| Formula | Symmetry | Case | Method | Result |
|---|---|---|---|---|
| alpha-alane (AlH3) | - | +2% (10-10) biaxial strain, out-of-plane dimension fixed | PBE | ΔE vs. the undeformed cell 1.894 meV atom⁻¹; average in-plane normal stress (+ tensile, − compressive) 1.641 GPa |
| CaMgP2Se6 | Pc | - | a learned potential, quasi-harmonic to first order, on a structure that the potential relaxed and DFT didn't | mean linear thermal expansivity at 300 K calculated with a machine-learned force field (MLFF) 16.7 ×10⁻⁶ K⁻¹; mean linear thermal expansion coefficient from 300 to 1000 K predicted by a machine-learning potential 17.2 ×10⁻⁶ K⁻¹; mean Grüneisen constant at 300 K using a machine-learned force field 1.20; thermal pressure coefficient at 300 K from a machine-learning potential 1.92 MPa/K |
| NbRu2Ir | P4/mmm | - | PBE | enthalpy of formation -0.3 eV per atom |
| KCdScTe3 | Cmcm | - | r2SCAN, of the electrons alone | RI 2.680; birefringence δ 0.618 |